| crystal | symmetry | system | functional | computed electronic band gap [eV] | experimental value |
|---|---|---|---|---|---|
| K2NaRhF6 | #225 | - | HSE06 | 4.54 | - |
| Sr2YPaAs4 | P2/m | - | r2SCAN+rVV10 | 0.58 | - |
| C$_{16}$H$_{14}$CdN$_{2}$O$_{6}$ | #15 | - | HSE06 | 3.69 | - |
| PtPdZn | #107 | - | HSE06 | 0.00 | - |
| KCuMnCl$_{6}$ | #5 | - | HSE06 | 2.10 | - |
| LaGaF6 | R-3 | on the lattice of LaRhF6 | HSE06 | 8.98 | - |
| matlockite-type strontium fluorochloride | #129 | - | HSE06 | 7.37 | - |
| C$_{20}$H$_{20}$Cl$_{14}$Hg$_{3}$N$_{4}$ | #2 | - | r2SCAN+rVV10 | 3.13 | - |
| InGaPSb | #25 | - | SCAN | 0.00 | - |
| Y4Mo4O11 | Pbam | - | HSE06 | 1.02 | - |
| ZrTi$_{3}$O$_{2}$S$_{2}$ | #156 | in the unit cell of ZrTi$_{3}$C$_{2}$S$_{2}$ | HSE06 | 0.00 | - |
| Zn$_{3}$Co | #139 | - | PBEsol | 0.00 | - |
| Ba$_{3}$Mo$_{2}$O$_{6}$N$_{2}$ | #166 | - | HSE06 | 4.35 | - |
| Ba$_{2}$BiRhO$_{6}$ | #225 | - | HSE06 | 0.00 | - |
| Li$_{2}$PdBr$_{5}$ | #63 | - | HSE06 | 0.00 | - |
| MoWCoNi | #129 | superlattice with a 1 + 1 repeat | r2SCAN | 0.00 | - |
| Hf$_{4}$ZrS$_{9}$Te | #156 | uniaxially strained by +1.5% along [11$\bar{2}$0] | HSE06+D3(BJ) | 0.00 | - |
| ThCdAsN | #166 | - | HSE06 | 1.10 | - |
| Mg$_{6}$Ga$_{3}$Si$_{2}$Ge | #5 | - | r2SCAN | 0.00 | - |
| lithium orthogermanate | #63 | - | HSE06 | 6.19 | - |
| Ca3AlGa2Si2NbO14 | C2 | - | MGGAC | 4.47 | - |
| LiAgCaPbBr$_{6}$ | #146 | - | HSE06 | 4.39 | - |
| ordered Mg$_{0.125}$Zn$_{0.875}$O | #8 | - | r2SCAN | 1.54 | - |
| cubic zirconium oxysulfide | - | - | HSE06 | 3.52 | - |
| ZnHfN$_{2}$(11$\bar{2}$0) surface | #166 | 13.2 Å thick | HSE06 | 2.47 | - |
| SnAsO$_{4}$F | #12 | - | HSE06 | 4.27 | - |
| NiIrAs6 | C2/m | - | r2SCAN | 0.00 | - |
| Sr$_{2}$HfS$_{4}$ | #139 | in the unit cell of Ba$_{2}$HfS$_{4}$ | r2SCANh | 1.69 | - |
| Sr$_{5}$Au$_{4}$Ge | #123 | - | HSE06 | 0.00 | - |
| Sn$_{11}$TeS$_{24}$ | #148 | - | HSE06+D3 | 1.68 | - |
| Magnéli phase V5O9 | P-1 | - | r2SCAN+D3 | 0.00 | band gap = 0.2 eV |
| AgAlGaS$_{3}$Br | #8 | superlattice with a 1 + 1 repeat | MS2 | 1.92 | - |